Simulation summary

1. W0.5Ta0.5S2 (space group R3m), random alloy: r²SCAN+rVV10 mixing energy 4.1 meV/atom, interaction parameter 0.049 eV per shared site, net spin moment 0.01 μB/atom, density 7.30 g/cm³, volume above Vegard's law -1.0 %
2. NbTiBiO6 (space group P1): DFT-r2SCAN mean phonon frequency (Bi) 92 cm-1, mean phonon frequency (Ti) 318 cm-1, mean phonon frequency (Nb) 257 cm-1, mean phonon frequency (O) 411 cm-1
3. B3 BeTe(110) on a cubic InP(110) substrate: r²SCAN+rVV10 work of separation 1.45 J/m², shortest distance across 2.14 Å, interface dipole 0.05 eV
4. MnZnGeO4 (space group Pnma): r²SCAN+U mean linear thermal expansion (100 K) 5.2 ppm/K, mean linear thermal expansion (200 K) 8.8 ppm/K, mean linear thermal expansion (300 K) 10.3 ppm/K, mean linear thermal expansion (400 K) 11.0 ppm/K, mean linear thermal expansion (500 K) 11.4 ppm/K, mean linear thermal expansion (700 K) 11.8 ppm/K
5. Zr6RhSn2 (space group P-62m), 119Sn Mössbauer spectrum: DFT-r2SCAN isomer shift against CaSnO3 or SnO2 (Sn) 1.72 mm/s, quadrupole splitting (Sn) -1.30 mm/s, field gradient Vzz (Sn) 15.7 ×10²¹ V/m², field gradient's asymmetry (Sn) 0.00
6. C3H12BN (space group R3m): r²SCAN+rVV10 hole mass (in the ab plane) 11 m_e, hole mass (along c) 2.5 m_e
7. ZrCuNaS3 (space group Cmcm), sodium-on-copper antisite (Na(Cu)), optimal growth conditions for forming the defect: r²SCAN with HSE06 band edges formation energy with Fermi level in mid gap 2.09 eV
8. Sr4Ce4O11(O2) (space group Pm): DFT-r2SCAN density 5.70 g/cm³, cohesive energy 6.11 eV/atom
9. CuNiCa (space group Imma): DFT-PBEsol lowest optical phonon at the zone centre (negative if imaginary) 131.7 cm⁻¹, electron-phonon coupling constant λ 0.167, electrons' mean free path at 300 K 14.94 nm
10. ordered Ga0.5Al0.5N (space group P3m1), temperature: 300: DFT-r2SCAN lattice thermal conductivity in its best direction at 300 K by the Boltzmann equation in r2SCAN 212.97 W/(m K), mean lattice thermal conductivity with one isotope of each element at 300 K by the Boltzmann equation in r2SCAN 200.30 W/(m K), share of the heat-carrying phonons' scattering that is by four-phonon collisions at 300 K by the Boltzmann equation in r2SCAN 3.0 %, free path beyond which half of the heat is carried at 300 K by the Boltzmann equation in r2SCAN 527.5 nm, lattice thermal conductivity along a at 300 K by the Boltzmann equation in r2SCAN 212.97 W/(m K), lattice thermal conductivity along b at 300 K by the Boltzmann equation in r2SCAN 212.97 W/(m K)
11. PtCuSbS3 (space group P2_12_12_1): DFT-r2SCAN distance to the next valence band 0.00 eV
12. TiF, Br substituting for F in a sheet, 1 in 18: DFT-HSE06 density of states within about 0.4 eV of the Fermi level 0.269 states/eV per atom